Within MACE-MPA-0 (machine-learned potential), AgMg in Pm-3m is found to have a volume of the conventional unit cell (2 atoms) of 36.99 Å³.
Within PBE+D3, B₆ClK₃O₁₀ in R3m is found to have a volume of the conventional unit cell (hexagonal axes, 60 atoms) of 787.2 Å³.
C₆Mo₂NbSi₃ in P3m1 was studied in PET-OMat-S (machine-learned potential), where its volume of the conventional unit cell equals 142.9 Å³ and its number of atoms in the cell equals 12.
Within DFT (LDA), CaPb₂ in P6₃/mmc is found to have a volume of the conventional unit cell (Z = 2) of 174.6 Å³ and a volume per atom of 29.10 Å³.